First-principles data

Crystal & Space group & Case & Functional & Remark & Result \\
\hline
NiY$_2$Sb$_4$ & P$\bar{4}$m2, no. 115 & - & r²SCAN+rVV10 & - & bulk modulus 78 GPa \\
Cd$_5$Se$_4$S & P3m1, no. 156 & - & r²SCAN+rVV10 shifted to the HSE06 gap & - & calculated absorption onset energy minus bandgap 0.09 eV; threshold energy for direct absorption of 10 per micrometer 3.16 eV; direct contribution to the absorption coefficient at 589 nm 4.8 per μm; ideal solar cell efficiency η (thickness L = 0.5 μm, direct absorption) 27.9 % \\
FeTi$_3$Sn$_2$P$_6$O$_{24}$ & P1, no. 1 & - & r²SCAN+U shifted to the HSE06 gap & - & refractive index in the long-wavelength limit 1.91; ε$_∞$ 3.64; optical constant n at 589 nm 1.95; birefringence in the long-wavelength limit 0.045; birefringence at 589 nm 0.018; threshold energy for direct absorption of 1 per micrometer 1.65 eV \\
W2RhIr5 & Amm2 & - & DFT (r2SCAN) & - & shear modulus μ 199 GPa; modulus of elasticity 507 GPa; lateral contraction ratio ν 0.27; density 20.7 g/cm3; B 370 GPa; elastic anisotropy (universal index) 0.08 \\
NiYGe$_2$ & Cmcm, no. 63 & - & DFT (r2SCAN) & - & per-atom electron population of the occupied Ge(4p) states 2.9; centroid of the occupied Ge 4p PDOS (E$_F$ = 0) -3.68 eV \\
C$_{16}$H$_{14}$F$_3$N$_5$O & P2$_1$, no. 4 & - & r²SCAN+rVV10 & - & energy above hull (E$_{hull}$) 327 meV per atom; cohesive energy of the solid 4.96 eV atom⁻¹; density 1.56 g/cm3 \\
HfCoGe2 & P4/nmm & - & PET-OMat-S (machine-learned potential) & - & E$_f$ -0.49 eV atom⁻¹ \\
Al$_4$Ga$_4$Se$_7$S & P3m1, no. 156 & neutral $\mathrm{Se_{Ga}}$ center (site 3 of 4), supercell of 48 atoms & r²SCAN+D3(BJ)-ATM & - & calculated largest gap near E$_F$ 1.115 eV; calculated E$_{gap}$ (HOMO-LUMO) 0.000 eV \\
Al$_x$Ga$_{1-x}$As (x = 0.5625)/Al$_x$Ga$_{1-x}$As (x = 0.8125) on GaAs(110) & - & - & HSE06 + SOC & - & conduction band offset E$_c$(Al$_{0.8125}$Ga$_{0.1875}$As) − E$_c$(Al$_{0.5625}$Ga$_{0.4375}$As) -0.130 eV; valence band offset E$_v$(Al$_{0.5625}$Ga$_{0.4375}$As) − E$_v$(Al$_{0.8125}$Ga$_{0.1875}$As) 0.148 eV; calculated band gap E$_g$ of Al$_{0.5625}$Ga$_{0.4375}$As 1.943 eV; calculated band gap E$_g$ of Al$_{0.8125}$Ga$_{0.1875}$As 1.961 eV \\
IrCo$_5$ & C2/m, no. 12 & - & DFT (PBEsol) & - & bulk modulus 244 GPa \\
RuGaF$_6$ & R$\bar{3}$, no. 148 & (01$\bar{1}$2)-oriented surface, F termination above 2 F & DFT (r2SCAN) & - & F surface-atom displacement along the outward normal, referenced to the slab center 0.02 Å \\
Rb2Pb3Br8 & C2/m & - & r²SCAN + SOC & - & spin splitting ΔE$_{VB}$ 0.00 meV; valence-band spin-splitting coefficient α 0.00 eV Å; conduction-band spin splitting 0.00 meV; spin-splitting parameter α of the conduction band 0.00 eV Å \\
B32 lithium aluminide & - & - & r²SCAN + SOC & The undoped crystal's own electrons and holes change the coefficient by 10 μV/K or more up to 10²⁰ per cm³ at 300 K, up to 10²¹ at 600 K and up to 10²¹ at 900 K, and the second set's often at heavier doping and lower temperature too. Those values, of which some even have their sign reversed, hang on the overlap, and on giving electrons and holes the same relaxation time. r2SCAN can close a real gap. HSE06 gives these bands no gap & intrinsic carrier density at room temperature 5.7e+20 per cm³; intrinsic carrier density at 600 K 6.2e+20 per cm³; intrinsic carrier density at 900 K 7.1e+20 per cm³ \\
Hf$_2$Mg$_2$BaO$_7$ & I4/mmm, no. 139 & - & DFT (r2SCAN) & - & energy separation ΔE to the next valence band 0.00 eV \\
Mg5Zn3 & C2/m & - & DFT (r2SCAN) & - & zinc 3d density of states at the Fermi energy per eV per zinc atom 0.005 \\
molybdenum & - & 600 K & DFT (r2SCAN) & - & cubic force at classical thermal amplitudes (% of harmonic) 13; 100 × τ$_{4ph}$⁻¹/τ$_{total}$⁻¹ for heat-carrying modes 16; Wigner coherence term as a percentage of total κ$_L$ 0.00 \\
CaSi in contact with ZnSe (001) & - & - & DFT (r2SCAN) & - & energy per unit interface area -1.37 J/m^2 \\
SrCo3P2 & C2/m & - & DFT (r2SCAN) & - & spontaneous magnetization 0.023 T; spin polarisation at the Fermi level -4 % \\
GaAu$_3$Ca & Pa$\bar{3}$, no. 205 & - & DFT (r2SCAN) & - & Drude plasma energy ħΩ_p 2.59 eV; rms band velocity at the Fermi level 4.09 ×10⁵ m/s; ρλ 31.8 ×10⁻¹⁶ Ω m² \\
SnNbY & P4/nmm, no. 129 & (100)-oriented surface, thickness t = 10.4 Å & DFT (r2SCAN) & - & average nearest-neighbor distance 2.928 Å; distance between the top and bottom atomic planes of the slab 8.780 Å; minimum interatomic distance 2.839 Å \\
CaMg11Zn & C2/m & - & DFT (r2SCAN) & - & elastic constant C$_{46}$ 0.0 GPa \\
Au$_5$Cs$_8$I & I$\bar{4}$, no. 82 & - & DFT (r2SCAN) & - & main component V$_{zz}$ of the EFG tensor at I 1.52 ×10²¹ V/m²; EFG asymmetry parameter η at the I site 0.00; modulus of the iodine nuclear quadrupole coupling e²Qq/h 25.3 MHz; highest NQR transition frequency for I 7.59 MHz \\
monoclinic zinc metasilicate pyroxene & - & 600 K & DFT (r2SCAN) & - & cubic force at classical thermal amplitudes (% of harmonic) 19; 100 × τ$_{4ph}$⁻¹/τ$_{total}$⁻¹ for heat-carrying modes 28; Wigner coherence term as a percentage of total κ$_L$ 40 \\
Ni$_4$MgO$_8$ & R$\bar{3}$m, no. 166 & - & r²SCAN+U & - & T$_{CW}$ -26 K \\